Simulation summary

Pd3Zn (Pm-3m) was studied in DFT (PBEsol), where its N(E) within ~0.2 eV of EF equals 1.018 states/eV per atom and its mean carrier speed at the Fermi energy equals 3.644 10⁵ m/s.

Within DFT (r2SCAN), SnGe (F-43m) is found to have a N(E) within ~0.2 eV of EF of 0.015 states/eV per atom, a VRH shear modulus G of 36.17 GPa, an E_VRH of 89.00 GPa, a single-crystal elastic constant C11 of 89.32 GPa, a single-crystal elastic constant C12 of 37.87 GPa and a single-crystal elastic constant C44 of 45.44 GPa.

Within DFT (r2SCAN), AgCuSb (F-43m) (biaxial ε∥ = -3%, (001) plane) is found to have a N(E) within ~0.2 eV of EF of 0.333 states/eV per atom, a mean carrier speed at the Fermi energy of 9.804 10⁵ m/s and an avg. in-plane stress (+ = tension) of -2.722 GPa.

Within DFT (PBEsol), Mn2Co4AlGe (P4/mmm) (uniaxial [001] strain of +3%, laterally clamped) is found to have a N(E) within ~0.2 eV of EF of 0.433 states/eV per atom, a spin polarization ratio near the Fermi energy of 89.99 %, a maximum spin magnetic moment on a single atom of 2.766 μ_B, a ΔE vs. the undeformed cell of 8.863 meV/atom and an applied uniaxial stress (σ > 0 for tension) of 8.290 GPa.

V2MoCr (Fm-3m) was studied in LAK, where its N(E) within ~0.2 eV of EF equals 0.902 states/eV per atom and its mean carrier speed at the Fermi energy equals 4.819 10⁵ m/s.

Within DFT (PBEsol), W2IrRh (P4/mmm) is found to have a N(E) within ~0.2 eV of EF of 0.451 states/eV per atom, a mean carrier speed at the Fermi energy of 7.246 10⁵ m/s, a VRH shear modulus G of 188.2 GPa, an E_VRH of 477.5 GPa, a single-crystal elastic constant C11 of 697.4 GPa and a single-crystal elastic constant C12 of 105.6 GPa.

Within DFT (PBEsol), WMo2Cr (P4/mmm) is found to have a N(E) within ~0.2 eV of EF of 0.629 states/eV per atom, a mean carrier speed at the Fermi energy of 4.336 10⁵ m/s, a VRH shear modulus G of 123.7 GPa, an E_VRH of 324.3 GPa, a single-crystal elastic constant C11 of 502.3 GPa and a single-crystal elastic constant C12 of 168.5 GPa.

RuPt (Pm-3m) was studied in hybrid DFT (HSE06), where its N(E) within ~0.2 eV of EF equals 0.865 states/eV per atom and its mean carrier speed at the Fermi energy equals 6.323 10⁵ m/s.

Within DFT (r2SCAN), TiNbMoAl (P4mm) (shear strain of +1.8% between the [001] and [110] directions) is found to have a N(E) within ~0.2 eV of EF of 0.470 states/eV per atom, a mean carrier speed at the Fermi energy of 2.886 10⁵ m/s, a ΔE vs. the undeformed cell of 1.365 meV/atom and a τ of 1.429 GPa.

MgY4Zn2Al (R-3m) was studied in DFT (PBEsol), where its N(E) within ~0.2 eV of EF equals 1.009 states/eV per atom, its VRH shear modulus G equals 31.18 GPa, its E_VRH equals 79.57 GPa, its single-crystal elastic constant C11 equals 114.4 GPa, its single-crystal elastic constant C12 equals 38.87 GPa and its single-crystal elastic constant C13 equals 24.88 GPa.

Within r2SCAN+rVV10, Ta2HfS2Se4 (P3m1) (at 4 GPa) is found to have a N(E) within ~0.2 eV of EF of 0.544 states/eV per atom.

Within hybrid DFT (HSE06), a (10-10)-cut slab of dihafnium silicide (thickness ≈ 12 Å, Ti substituted for the outermost Hf) is found to have a N(E) within ~0.2 eV of EF of 0.435 states/eV per atom, a spin polarization ratio near the Fermi energy of -16.79 % and a maximum spin magnetic moment on a single atom of 1.245 μ_B.

CoNiTe2O2 (P4mm) (biaxial ε∥ = +1.2%, (001) plane) was studied in DFT (r2SCAN), where its N(E) within ~0.2 eV of EF equals 0.446 states/eV per atom, its spin polarization ratio near the Fermi energy equals 8.47 % and its maximum spin magnetic moment on a single atom equals 2.305 μ_B.

Within mBEEF, omega-niobium metal (P6/mmm) is found to have a N(E) within ~0.2 eV of EF of 0.924 states/eV per atom and a mean carrier speed at the Fermi energy of 4.582 10⁵ m/s.

Within DFT (r2SCAN), ScRhAu2 (P4/mmm) (+3% [110] uniaxial strain) is found to have a N(E) within ~0.2 eV of EF of 0.125 states/eV per atom, a ΔE vs. the undeformed cell of 4.248 meV/atom and an applied uniaxial stress (σ > 0 for tension) of 2.989 GPa.

PbHgS2 (P4/mmm) was studied in DFT-LDA, where its N(E) within ~0.2 eV of EF equals 0.349 states/eV per atom.